DFT results

Compound  Space group  Functional  Result
monoclinic MnB2S4O16  P2_1/c, No. 14  r²SCAN+U  electron density-of-states effective mass 28 m₀; N_c at 300 K 3.7e+21 cm^-3; energy offset of the next same-spin conduction band 0.01 eV; hole DOS mass m_dh 16 m₀; effective DOS N_v (T = 300 K) 1.6e+21 cm^-3; spacing between the uppermost valence band and the next one of like spin 0.58 eV
monoclinic ScIn4Cl7  C2/m, No. 12  r²SCAN+rVV10  electron density-of-states effective mass 6.3 m₀; N_c at 300 K 3.9e+20 cm^-3; energy separation between the two lowest conduction bands 0.00 eV; hole effective mass 2.3 m₀; hole DOS mass m_dh 7.1 m₀; effective DOS N_v (T = 300 K) 4.7e+20 cm^-3
RbHf2(PO4)3  R-3c  r²SCAN  electron density-of-states effective mass 4.3 m₀; N_c at 300 K 2.2e+20 cm^-3; energy separation between the two lowest conduction bands 0.00 eV; hole effective mass 3.1 m₀; hole DOS mass m_dh 3.0 m₀; effective DOS N_v (T = 300 K) 1.3e+20 cm^-3
monoclinic C12H16Cs2N12O16Zn  C2/m, No. 12  r²SCAN+rVV10  electron density-of-states effective mass 3.4 m₀; N_c at 300 K 1.6e+20 cm^-3; energy separation between the two lowest conduction bands 0.10 eV; hole effective mass 14 m₀; hole DOS mass m_dh 9.8 m₀; effective DOS N_v (T = 300 K) 7.7e+20 cm^-3
rhombohedral KHI  R3m, No. 160  r²SCAN+rVV10  electron density-of-states effective mass 0.67 m₀; N_c at 300 K 1.4e+19 cm^-3; energy separation between the two lowest conduction bands 0.75 eV; hole effective mass 2.3 m₀; hole DOS mass m_dh 4.2 m₀; effective DOS N_v (T = 300 K) 2.1e+20 cm^-3
FrNb(PO4)2  C2/m  r²SCAN  electron density-of-states effective mass 2.3 m₀; N_c at 300 K 8.5e+19 cm^-3; energy separation between the two lowest conduction bands 0.12 eV; hole effective mass 4.8 m₀; hole DOS mass m_dh 5.5 m₀; effective DOS N_v (T = 300 K) 3.2e+20 cm^-3
orthorhombic Sr2Ga2F10·H2O  Cmce, No. 64  r²SCAN  electron density-of-states effective mass 0.59 m₀; N_c at 300 K 1.1e+19 cm^-3; energy separation between the two lowest conduction bands 0.89 eV; hole effective mass 12 m₀; hole DOS mass m_dh 7.0 m₀; effective DOS N_v (T = 300 K) 4.7e+20 cm^-3
orthorhombic Sn4Te3S  Pmn2_1, No. 31  r²SCAN+rVV10  electron density-of-states effective mass 0.67 m₀; N_c at 300 K 1.4e+19 cm^-3; energy separation between the two lowest conduction bands 0.00 eV; hole effective mass 0.29 m₀; hole DOS mass m_dh 0.71 m₀; effective DOS N_v (T = 300 K) 1.5e+19 cm^-3
tetragonal BaAuF4  I4/mcm, No. 140  r²SCAN  electron density-of-states effective mass 17 m₀; N_c at 300 K 1.8e+21 cm^-3; energy offset of the next same-spin conduction band 0.00 eV; hole effective mass 23 m₀; hole DOS mass m_dh 18 m₀; effective DOS N_v (T = 300 K) 1.9e+21 cm^-3
monoclinic KLiSnAs2  C2/m, No. 12  r²SCAN+rVV10  electron density-of-states effective mass 0.15 m₀; N_c at 300 K 1.4e+18 cm^-3; energy separation between the two lowest conduction bands 1.08 eV; hole effective mass 0.89 m₀; hole DOS mass m_dh 2.7 m₀; effective DOS N_v (T = 300 K) 1.1e+20 cm^-3
triclinic Rb2ZnSnCl6  P1, No. 1  r²SCAN+rVV10  electron density-of-states effective mass 1.4 m₀; N_c at 300 K 4e+19 cm^-3; energy separation between the two lowest conduction bands 0.82 eV; hole effective mass 1.6 m₀; hole DOS mass m_dh 2.6 m₀; effective DOS N_v (T = 300 K) 1e+20 cm^-3
hexagonal Rb3GdSi2O7  P6_3/mmc, No. 194  r²SCAN  electron density-of-states effective mass 0.41 m₀; N_c at 300 K 6.6e+18 cm^-3; energy offset of the next same-spin conduction band 0.40 eV; separation between E_c↑ and E_c↓ 0.03 eV; hole effective mass 3.0 m₀; hole DOS mass m_dh 4.3 m₀
rhombohedral BaPb2Ti2O7  R32, No. 155  r²SCAN  electron density-of-states effective mass 5.2 m₀; N_c at 300 K 3e+20 cm^-3; energy separation between the two lowest conduction bands 0.20 eV; hole effective mass 1.7 m₀; hole DOS mass m_dh 1.5 m₀; effective DOS N_v (T = 300 K) 4.8e+19 cm^-3
ZnBeSe2  Pmn21  r²SCAN  electron density-of-states effective mass 0.46 m₀; N_c at 300 K 7.8e+18 cm^-3; energy separation between the two lowest conduction bands 0.05 eV; hole effective mass 0.57 m₀; hole DOS mass m_dh 1.6 m₀; effective DOS N_v (T = 300 K) 5e+19 cm^-3
trigonal RaMg2Sb2  P-3m1, No. 164  r²SCAN+rVV10  electron density-of-states effective mass 1.2 m₀; N_c at 300 K 3.2e+19 cm^-3; energy separation between the two lowest conduction bands 1.44 eV; hole effective mass 0.51 m₀; hole DOS mass m_dh 1.1 m₀; effective DOS N_v (T = 300 K) 2.7e+19 cm^-3
monoclinic K2UBr4Cl2  C2/m, No. 12  r²SCAN+U  electron density-of-states effective mass 5.3 m₀; N_c at 300 K 3.1e+20 cm^-3; energy offset of the next same-spin conduction band 0.00 eV; separation between E_c↑ and E_c↓ 0.96 eV; hole effective mass 9.4 m₀; hole DOS mass m_dh 5.7 m₀